DFT results

Sc6YS8 [No. 225] was studied in r2SCAN, where its E_above_hull equals 28 meV per atom, its E_coh equals 5.64 eV atom⁻¹, its total DOS at the Fermi energy equals 0.38 per eV per atom, its band value of the electronic specific heat coefficient equals 13.3 mJ/(mol K²) and its density equals 3.57 g/cm³.

BaZn2AlSn [I4mm] was studied in r2SCAN, where its E_above_hull equals 34 meV per atom, its E_coh equals 2.74 eV atom⁻¹, its total DOS at the Fermi energy equals 0.34 per eV per atom, its band value of the electronic specific heat coefficient equals 4.00 mJ/(mol K²), its density equals 5.69 g/cm³ and its heat of formation with spin-orbit effects included equals -0.373 eV atom⁻¹.

Within r2SCAN, GaIrHf2 [No. 11] is found to have an E_above_hull of 4 meV per atom, an E_coh of 6.50 eV atom⁻¹, a total DOS at the Fermi energy of 0.37 per eV per atom, a band value of the electronic specific heat coefficient of 3.48 mJ/(mol K²), a density of 13.85 g/cm³ and a heat of formation with spin-orbit effects included of -0.835 eV atom⁻¹.

CsMgF3 [Pm-3m] was studied in r2SCAN, harmonic, at constant volume, where its C_v (r2SCAN, harmonic, T = 298 K) equals 112.0 J/(mol K).

Co2CeGe2 [No. 139] was studied in r2SCAN, where its E_above_hull equals 0.0 meV per atom, its E_coh equals 4.78 eV atom⁻¹, its total DOS at the Fermi energy equals 0.78 per eV per atom, its band value of the electronic specific heat coefficient equals 9.25 mJ/(mol K²) and its density equals 8.10 g/cm³.

Within a learned potential, harmonic, on a structure that the potential relaxed and DFT didn't, Na6Cu3P4O16 [I-43d] is found to have an ω_upper/ω_lower of the lowest phonon gap (MLIP, 1 if none) of 1.04, a zero-point energy from a machine-learned potential of 80.7 meV per atom and a vibrational entropy at 298 K from a machine-learning potential of 568 J/(mol K).

Within r2SCAN, melt-quenched amorphous W58Ta37Y5 (remark: a learned potential made the glass; some cells are partly ordered) is found to have a vibrational entropy at room temperature of 4.74 k_B per atom and a zero point energy E_ZP of 24.2 meV per atom.

TiLaP2 [No. 166] was studied in PBEsol+DMFT, where its Sommerfeld parameter γ equals 5.688 mJ/(mol K²).

Y3LaO6 [No. 206] was studied in r2SCAN, where its heat capacity C_v at 50 K equals 29 J/(mol K), its heat capacity C_v at 100 K equals 87 J/(mol K), its heat capacity C_v at 200 K equals 170 J/(mol K), its heat capacity C_v at 298 K equals 206 J/(mol K), its heat capacity C_v at 600 K equals 237 J/(mol K) and its heat capacity C_v at 1000 K equals 245 J/(mol K).

Within r2SCAN, GaAgSc [No. 194] is found to have an E_above_hull of 28 meV per atom, an E_coh of 3.69 eV atom⁻¹, a total DOS at the Fermi energy of 0.59 per eV per atom, a band value of the electronic specific heat coefficient of 4.14 mJ/(mol K²) and a density of 6.70 g/cm³.

Within r2SCAN, BiRh2O5 [Cmcm] is found to have an E_above_hull of 70 meV per atom, an E_coh of 4.42 eV atom⁻¹, a total DOS at the Fermi energy of 0.32 per eV per atom, a band value of the electronic specific heat coefficient of 6.00 mJ/(mol K²), a density of 8.48 g/cm³ and a heat of formation with spin-orbit effects included of -0.947 eV atom⁻¹.

Na3MoO3F3 [R3] was studied in r2SCAN, where its vibrational contribution to the entropy at 50 K equals 16 J/(mol K), its vibrational contribution to the entropy at 100 K equals 61 J/(mol K), its vibrational contribution to the entropy at 200 K equals 157 J/(mol K), its vibrational contribution to the entropy at 298 K equals 233 J/(mol K), its vibrational contribution to the entropy at 600 K equals 387 J/(mol K) and its vibrational contribution to the entropy at 1000 K equals 510 J/(mol K).

Mg8La [No. 139] was studied in r2SCAN, where its E_above_hull equals 62 meV per atom, its E_coh equals 1.99 eV atom⁻¹, its total DOS at the Fermi energy equals 0.30 per eV per atom, its band value of the electronic specific heat coefficient equals 6.30 mJ/(mol K²) and its density equals 2.47 g/cm³.

Within r2SCAN, RhRuCr2 [No. 59] is found to have an E_above_hull of 55 meV per atom, an E_coh of 4.70 eV atom⁻¹, a total DOS at the Fermi energy of 0.69 per eV per atom, a band value of the electronic specific heat coefficient of 6.52 mJ/(mol K²) and a density of 9.58 g/cm³.

IrRhAsO6 [No. 163] was studied in r2SCAN, where its E_above_hull equals 81 meV per atom, its E_coh equals 4.59 eV atom⁻¹, its total DOS at the Fermi energy equals 0.35 per eV per atom, its band value of the electronic specific heat coefficient equals 7.47 mJ/(mol K²), its density equals 8.51 g/cm³ and its heat of formation with spin-orbit effects included equals -1.000 eV atom⁻¹.

CaPtGe3 [I4mm] was studied in r2SCAN, where its E_above_hull equals 38 meV per atom, its E_coh equals 4.47 eV atom⁻¹, its total DOS at the Fermi energy equals 0.28 per eV per atom, its band value of the electronic specific heat coefficient equals 3.35 mJ/(mol K²), its density equals 7.60 g/cm³ and its heat of formation with spin-orbit effects included equals -0.586 eV atom⁻¹.